First-principles data

intermetallic Ba3Pd2In9 [Immm, orthorhombic] by DFT-r2SCAN => N(E_F) 0.42 per eV per atom
intermetallic CaHfNbIr2 [I-4m2, tetragonal] by DFT-r2SCAN => N(E_F) 0.53 per eV per atom
intermetallic Ca2Zn10Al [Pnnm, orthorhombic] by DFT-r2SCAN => N(E_F) 0.25 per eV per atom
intermetallic ScZr [C2/m, monoclinic] by DFT-r2SCAN => N(E_F) 1.20 per eV per atom
intermetallic Y3Sc2Mg2 [Cmmm, orthorhombic] by DFT-r2SCAN => N(E_F) 0.70 per eV per atom
palladium selenide Pd2Se3 [C2/m, monoclinic] by DFT-r2SCAN => N(E_F) 0.34 per eV per atom
europium manganese arsenide EuMn2As2 [P-3m1, trigonal] by DFT-r2SCAN => N(E_F) 0.16 per eV per atom
hafnium zirconium tantalum nitride HfZr2TaN [P4/mmm, tetragonal] by DFT-r2SCAN => N(E_F) 0.56 per eV per atom
lanthanum palladium boride LaPd4B [P6/mmm, hexagonal] by DFT-r2SCAN => N(E_F) 0.30 per eV per atom
silver aluminum chromium sulfide Ag2AlCr2S6 [C2/m, monoclinic] by DFT-r2SCAN => N(E_F) 0.076 per eV per atom
Ta2Ni [Fmmm] by DFT-r2SCAN => N(E_F) 0.82 per eV per atom
Ni6Pt2Ge [C2/m] by DFT-r2SCAN => N(E_F) 0.90 per eV per atom
intermetallic Hf4Pd15Au [P4/mmm, tetragonal] by DFT-r2SCAN => N(E_F) 0.20 per eV per atom
intermetallic Sc6AgGa3 [P21/m, monoclinic] by DFT-r2SCAN => N(E_F) 0.70 per eV per atom
platinum copper silicide PtCuSi [Pnma, orthorhombic] by DFT-r2SCAN => N(E_F) 0.28 per eV per atom
scandium cobalt silicide ScCo3Si2 [C2/m, monoclinic] by DFT-r2SCAN => N(E_F) 0.42 per eV per atom